First-principles data

a learned potential, harmonic, on a structure that the potential relaxed and DFT didn't run on Ba2LaI2Br5 (P21/m, No. 11) finished: MLIP-predicted lowest ω_opt(Γ) (< 0 if imaginary) = 28 1/cm, highest Γ-point phonon frequency without LO-TO splitting (machine-learning potential) = 166 1/cm, minimum phonon frequency over cell-doubling q-points with a machine-learned interatomic potential (negative values denote imaginary frequencies) = 16 1/cm, average vibrational frequency calculated with a machine-learned force field = 93 1/cm, S_vib (298 K, MLIP) = 472 J/(mol K)